Computed values

[r2SCAN] Cu3NiSr2Sb4 (P-4m2), 121Sb Mössbauer parameters: average isomer shift relative to InSb = 0.29 mm/s
[r2SCAN+rVV10] RhSr3Sb2 (Pnma), 121Sb Mössbauer parameters: average isomer shift relative to InSb = 1.51 mm/s
[r2SCAN] InRh4Sr2Sb3 (P-4m2), 121Sb Mössbauer parameters: average isomer shift relative to InSb = 1.80 mm/s
[r2SCAN+rVV10] Au2Ce3Sb3 (P63/mmc), 121Sb Mössbauer parameters: average isomer shift relative to InSb = 1.18 mm/s